DFT results

formula  space group  method  result
La2TbTiO6  P21/c, No. 14  r²SCAN+U  cell volume V (Z = 2) 282.8 Å³
Li2In2GeS6  Cc, No. 9  vdW-DF3-opt2  unit-cell volume (44 atoms) 983.8 Å³